Computed values

crystal	symmetry	theory	E$_{hull}$ [meV/atom]	cohesive energy (E$_{coh}$) [eV per atom]	DOS at E$_{F}$ [per eV per atom]	band-structure Sommerfeld coefficient γ$_{band}$ [mJ/(mol K²)]	ρ [g cm⁻³]
VNiB2	Pnma	r²SCAN	83	5.98	0.38	3.56	6.37